First-principles data

Ca5Ga3 (I4/mcm); r2SCAN; a-axis CTE at 300 K: 14.1 10⁻⁶/K; linear thermal expansion coefficient α_b at 300 K: 14.1 10⁻⁶/K; linear thermal expansion coefficient along the c axis at 300 K: 26.0 10⁻⁶/K
CaIrO3 (Cmcm); r2SCAN; a-axis CTE at 300 K: 5.4 10⁻⁶/K; linear thermal expansion coefficient α_b at 300 K: 11.7 10⁻⁶/K; linear thermal expansion coefficient along the c axis at 300 K: 6.9 10⁻⁶/K
alpha-molybdenum trioxide (Pnma, no. 62); r2SCAN+rVV10; a-axis CTE at 300 K: 46.0 10⁻⁶/K; linear thermal expansion coefficient α_b at 300 K: -1.3 10⁻⁶/K; linear thermal expansion coefficient along the c axis at 300 K: 3.0 10⁻⁶/K
Cu2ZnGeTe4 (I-42m, no. 121); r2SCAN+rVV10; a-axis CTE at 300 K: 8.8 10⁻⁶/K; linear thermal expansion coefficient α_b at 300 K: 8.8 10⁻⁶/K; linear thermal expansion coefficient along the c axis at 300 K: 11.1 10⁻⁶/K
tetratin triphosphide (R-3m, no. 166); r2SCAN; a-axis CTE at 300 K: 15.3 10⁻⁶/K; linear thermal expansion coefficient α_b at 300 K: 15.3 10⁻⁶/K; linear thermal expansion coefficient along the c axis at 300 K: 23.0 10⁻⁶/K
Sr3ScRhO6 (R-3c, no. 167); r2SCAN; a-axis CTE at 300 K: 13.1 10⁻⁶/K; linear thermal expansion coefficient α_b at 300 K: 13.1 10⁻⁶/K; linear thermal expansion coefficient along the c axis at 300 K: 6.6 10⁻⁶/K